First-principles data

Task: estimate the r²SCAN result for CsCl-type YZn.
Answer: Raman scattering efficiency of the most intense mode 0 ×10⁻⁹ per cm per sr and total Raman scattering efficiency S 0 ×10⁻⁹ per cm per sr

Q: What does r²SCAN give for L12 NbRu3 (Pm-3m)?
A: The Raman scattering efficiency of the most intense mode is 0 ×10⁻⁹ per cm per sr and the total Raman scattering efficiency S is 0 ×10⁻⁹ per cm per sr.